r²SCAN gives the (101) face of BaCoRhGe2 [I-4m2] (outermost layer Ge, subsurface Rh and, on the other side, outermost layer Ge, subsurface Co) a mean surface energy γ of 1.14 J m-2 and a mean surface stress (fxx + fyy)/2 (tension positive) of 0.3 N/m.

r²SCAN gives the (110) face of Pu2Pt2In [P4/mbm] (outermost layer a half layer of Pu, subsurface 2 In and, on the other side, outermost layer a half layer of Pu, subsurface Pt) a mean surface energy γ of 1.24 J m-2 and a mean surface stress (fxx + fyy)/2 (tension positive) of 1.1 N/m.